DFT results

TmPaSe4 (C2/m, #12) / r²SCAN+rVV10 (remark: 4f levels left out) / calculated band gap 1.2 eV
amorphous Ge9Te71S20 / r²SCAN with HSE06's shift (remark: a learned potential made the glass) / refractive index at 1550 nm 4.324
Sc2HfPd (P4/mmm, #123) / r²SCAN / bulk modulus 93 GPa
KYS2(0001) [R-3m] covered by ZrPtGe(001) [Pnma] / r²SCAN+rVV10 (remark: this method failed a lab check: work of separation) / work of separation 0.559 J/m²
SrLa4Pt4 (I4/m, #87) / r²SCAN / plasma frequency 3.08 eV / rms Fermi velocity 4.02 ×10⁵ m/s / resistivity times mean free path 22.4 ×10⁻¹⁶ Ω m² / lowest plasma frequency 2.53 eV / highest plasma frequency 3.96 eV / resistivity times mean free path along best axis 13.6 ×10⁻¹⁶ Ω m²
K2TcCl6 (potassium hexachlorotechnetate) (Fm-3m, #225) / r²SCAN+rVV10 and HSE06 (remark: has imaginary modes) / electronic permittivity 3.19 / refractive index 1.79 / birefringence 0.000 / reflectance below the gap 0.080 / electronic polarisability 23.1 Å³ per formula unit / highest polar longitudinal frequency 366 cm-1
B20 NiSi (P213), -3% biaxial strain in the (001) plane, other dimensions held / MACE-MPA-0 (machine-learned potential) / lowest optical phonon at the zone centre (negative if imaginary) 153.8 cm⁻¹
GeAsSe(001) [Pnna] covered by Si2N2O(110) [Cmc2_1] / r²SCAN+rVV10 / work of separation 0.71 J/m² / shortest distance across 2.47 Å / interface dipole 1.44 eV